Rb5SbO4F2 (Amm2, no. 38) was studied in r²SCAN with spin–orbit coupling, where its valence spin splitting equals 0.00 meV and its conduction spin splitting equals 0.00 meV.
Within r²SCAN+rVV10, a neutral B interstitial in Ti5Nb3C4 (Cm) (24-atom cell) is found to have a density of states within about 0.4 eV of the Fermi level of 0.507 states/eV per atom.
AlGaSb2 (R3m, no. 160) (+2.4% biaxial strain in the (0001) plane) was studied in CAM-B3LYP, where its theoretical smallest direct gap equals 2.620 eV.
A neutral missing Cu atom in CdCu2GeSeS3 (Cm, no. 8) was studied in r2SCAN, where its change of the net moment by a vacancy equals 0.00 μB.